First-principles data

compound	space group	method	result
FeIr₅	Amm2	r²SCAN	Fe atomic magnetic moment μ(Fe) 3.17 Bohr magnetons
Fe₂Rh₅Cu	I4/mmm	r²SCAN	Fe atomic magnetic moment μ(Fe) 3.37 Bohr magnetons; Cu atomic magnetic moment μ(Cu) 0.19 Bohr magnetons
Cr3MnAs4	P2/m	r²SCAN	Mn atomic magnetic moment μ(Mn) 3.78 Bohr magnetons
HgTiVI₆	P312	r2SCAN+U+rVV10	Ti atomic magnetic moment μ(Ti) 0.18 Bohr magnetons; V atomic magnetic moment μ(V) 2.64 Bohr magnetons
CaPaF₆	Fm3̄m	r²SCAN	Pa atomic magnetic moment μ(Pa) 0.80 Bohr magnetons
Cs₂UBr₂F₄	Immm	r2SCAN+U	U atomic magnetic moment μ(U) 1.62 Bohr magnetons
Fe₁₄ZnGe	Cmmm	r²SCAN	Zn atomic magnetic moment μ(Zn) -0.09 Bohr magnetons; Ge atomic magnetic moment μ(Ge) -0.11 Bohr magnetons
C₄₅H₂₇EuO₆	P1	r2SCAN+rVV10	Eu atomic magnetic moment μ(Eu) 6.18 Bohr magnetons
La₂VAgN	P4/mmm	r²SCAN	La atomic magnetic moment μ(La) 0.04 Bohr magnetons; V atomic magnetic moment μ(V) 1.51 Bohr magnetons; Ag atomic magnetic moment μ(Ag) -0.03 Bohr magnetons; N atomic magnetic moment μ(N) -0.15 Bohr magnetons
KEuHgSb	F4̄3m	r2SCAN+rVV10	Eu atomic magnetic moment μ(Eu) 6.93 Bohr magnetons; Sb atomic magnetic moment μ(Sb) -0.09 Bohr magnetons
Sr4LaMg5	P4/mmm	r²SCAN	La atomic magnetic moment μ(La) 0.15 Bohr magnetons
CrTe2	P63mc	r2SCAN+rVV10	Cr atomic magnetic moment μ(Cr) 2.96 Bohr magnetons
Mn₃CoPt₁₂	P4/mmm	r²SCAN	Co atomic magnetic moment μ(Co) 2.37 Bohr magnetons
CsMnHfS₃	Cmcm	r²SCAN	Mn atomic magnetic moment μ(Mn) 3.70 Bohr magnetons; Hf atomic magnetic moment μ(Hf) -0.19 Bohr magnetons
Ba6PtIn2	P21/c	r²SCAN	Pt atomic magnetic moment μ(Pt) 0.03 Bohr magnetons; In atomic magnetic moment μ(In) 0.31 Bohr magnetons
Cr(HSeO₃)(SeO₃)·2H₂O	Pc	r2SCAN+U+rVV10	Cr atomic magnetic moment μ(Cr) 2.41 Bohr magnetons